Calculated properties

Q: What does HSE06 give for LiCa3OsO6 (R-3c)?
A: The Debye temperature is 494 K.

In the lab, La2S3 (Pnma) shows a Debye temperature of 317 K (α).
Task: estimate the B3LYP result for α-La2S3.
Answer: Debye temperature 280 K